| formula | symmetry | functional | result |
|---|---|---|---|
| orthorhombic W₂C | - | DFT (r2SCAN) | number of electrons in occupied 5d states per W atom 4.9; normalized first moment of the occupied W 5d projected density of states about EF -3.98 eV; number of electrons in occupied 2p states per C atom 3.3; normalized first moment of the occupied C 2p projected density of states about EF -6.29 eV |
| NdNiGe₂ | Cmcm, #63 | DFT (r2SCAN) | number of electrons in occupied 5d states per Nd atom 2.3; normalized first moment of the occupied Nd 5d projected density of states about EF -2.69 eV; number of electrons in occupied 3d states per Ni atom 8.9; normalized first moment of the occupied Ni 3d projected density of states about EF -2.28 eV; number of electrons in occupied 4s states per Ge atom 1.4; normalized first moment of the occupied Ge 4s projected density of states about EF -9.03 eV |
| NaOH | P21/m | r2SCAN+rVV10 | number of electrons in occupied 2p states per O atom 5.2; centroid of the occupied O 2p PDOS (E_VBM = 0) -1.66 eV; number of electrons in occupied 1s states per H atom 0.3; centroid of the occupied H 1s PDOS (E_VBM = 0) -4.66 eV |
| CsMgTiBr₆ | C2, #5 | r2SCAN+U+rVV10 | number of electrons in occupied 5p states per Cs atom 6.0; centroid of the occupied Cs 5p PDOS (E_VBM = 0) -7.64 eV; number of electrons in occupied 3d states per Ti atom 2.4; centroid of the occupied Ti 3d PDOS (E_VBM = 0) -2.05 eV; number of electrons in occupied 4p states per Br atom 5.6; centroid of the occupied Br 4p PDOS (E_VBM = 0) -2.38 eV |
| HfCrCo | Amm2, #38 | DFT (r2SCAN) | number of electrons in occupied 5d states per Hf atom 3.1; normalized first moment of the occupied Hf 5d projected density of states about EF -2.20 eV; number of electrons in occupied 3d states per Cr atom 5.2; normalized first moment of the occupied Cr 3d projected density of states about EF -1.88 eV; number of electrons in occupied 3d states per Co atom 7.7; normalized first moment of the occupied Co 3d projected density of states about EF -2.49 eV |
| LaFeAl | C2/m | DFT (r2SCAN) | number of electrons in occupied 3p states per Al atom 2.2; normalized first moment of the occupied Al 3p projected density of states about EF -2.05 eV |
| RbK₂GaSb₂ | Ibam, #72 | r2SCAN+rVV10 | number of electrons in occupied 4p states per Ga atom 2.1; number of electrons in occupied 5s states per Sb atom 1.6; centroid of the occupied Sb 5s PDOS (E_VBM = 0) -8.18 eV; number of electrons in occupied 5p states per Sb atom 4.2; centroid of the occupied Sb 5p PDOS (E_VBM = 0) -1.19 eV |
| Cu₁₅Zn₄Si | P4/mmm, #123 | DFT (r2SCAN) | number of electrons in occupied 3d states per Cu atom 9.8; normalized first moment of the occupied Cu 3d projected density of states about EF -3.32 eV; number of electrons in occupied 3d states per Zn atom 10; normalized first moment of the occupied Zn 3d projected density of states about EF -7.74 eV; number of electrons in occupied 3p states per Si atom 3.5; normalized first moment of the occupied Si 3p projected density of states about EF -4.44 eV |
| Sc6Sn2Sb | P-62m | DFT (r2SCAN) | number of electrons in occupied 5s states per Sb atom 1.5; normalized first moment of the occupied Sb 5s projected density of states about EF -10.53 eV; number of electrons in occupied 5p states per Sb atom 4.0; normalized first moment of the occupied Sb 5p projected density of states about EF -3.75 eV |
| Pt2InGe2 | C2/m | DFT (r2SCAN) | number of electrons in occupied 4s states per Ge atom 1.4; normalized first moment of the occupied Ge 4s projected density of states about EF -9.28 eV; number of electrons in occupied 4p states per Ge atom 2.7; normalized first moment of the occupied Ge 4p projected density of states about EF -4.60 eV |
| AuCu3-type GdSn₃ | - | DFT (r2SCAN) | number of electrons in occupied 5p states per Sn atom 2.5; normalized first moment of the occupied Sn 5p projected density of states about EF -3.24 eV |
| Ca₃YZr₂As₆ | C2/m, #12 | DFT (r2SCAN) | number of electrons in occupied 4d states per Y atom 2.0; number of electrons in occupied 4d states per Zr atom 2.7; number of electrons in occupied 4s states per As atom 1.7; normalized first moment of the occupied As 4s projected density of states about EF -9.92 eV; number of electrons in occupied 4p states per As atom 4.2; normalized first moment of the occupied As 4p projected density of states about EF -1.80 eV |
| Li₂LaInO₄ | I4̄2m, #121 | DFT (r2SCAN) | number of electrons in occupied 5p states per In atom 0.8; centroid of the occupied In 5p PDOS (E_VBM = 0) -2.19 eV; number of electrons in occupied 2p states per O atom 5.0; centroid of the occupied O 2p PDOS (E_VBM = 0) -1.22 eV |
| C₁₂H₃₄B₁₂N₄ | P1̄, #2 | r2SCAN+rVV10 | number of electrons in occupied 2p states per C atom 2.9; centroid of the occupied C 2p PDOS (E_VBM = 0) -4.82 eV; number of electrons in occupied 1s states per H atom 0.8; centroid of the occupied H 1s PDOS (E_VBM = 0) -3.99 eV; number of electrons in occupied 2p states per B atom 2.4; centroid of the occupied B 2p PDOS (E_VBM = 0) -1.97 eV |
| K₄SnO₃ | Pbca, #61 | DFT (r2SCAN) | number of electrons in occupied 2p states per O atom 5.2; centroid of the occupied O 2p PDOS (E_VBM = 0) -1.99 eV |
| AgScW₂O₈ | P1, #1 | DFT (r2SCAN) | number of electrons in occupied 4d states per Ag atom 9.8; centroid of the occupied Ag 4d PDOS (E_VBM = 0) -1.57 eV; number of electrons in occupied 3d states per Sc atom 1.1; centroid of the occupied Sc 3d PDOS (E_VBM = 0) -4.45 eV; number of electrons in occupied 5d states per W atom 3.1; centroid of the occupied W 5d PDOS (E_VBM = 0) -5.55 eV |